AgCdCrF6 [P-31c]
functional: PBE+U
cell volume (Z = 2): 261.5 Å³

CaZnGa2 [Cmcm]
functional: r²SCAN+rVV10
cell volume: 303.4 Å³
number of atoms in the cell: 16

Y3PtAg2 [P4/mmm]
functional: DFT (PBEsol)
cell volume (Z = 1): 132.8 Å³

Rb3La2Ta3O12 [Ia-3d]
functional: HSE06 hybrid DFT
volume of the unit cell: 3005 Å³
number of atoms in the cell: 160

PbIn2I2Br2 [C2/m]
functional: r²SCAN+rVV10
cell volume V: 522.5 Å³
number of atoms in the cell: 14

Na2Sr2PbO5 [P-1]
functional: r2SCAN meta-GGA
cell volume V (20 atoms): 304.8 Å³

Ni6AlGaSi4 [P6/mmm]
functional: HSE06 hybrid DFT
unit cell volume: 154.1 Å³
number of atoms in the cell: 12
volume per atom: 12.84 Å³

Co5O8 [F-43m]
functional: r2SCAN meta-GGA
unit cell volume: 502.7 Å³
number of atoms in the cell: 52
volume per atom: 9.668 Å³

LiCdI3 [C2/m]
functional: r²SCAN+D3(BJ)
conventional cell volume (20 atoms): 736.3 Å³
volume per atom: 36.81 Å³

fcc Nb
functional: DFT (PBEsol)
unit cell volume: 72.58 Å³
number of atoms in the cell: 4

YCoSi [P4/nmm]
functional: SOGGA
volume of the conventional unit cell: 100.3 Å³
number of atoms in the cell: 6

RbNbSe3 [Amm2]
functional: SevenNet-l3i5 (machine-learned potential)
unit cell volume: 286.1 Å³
number of formula units Z: 2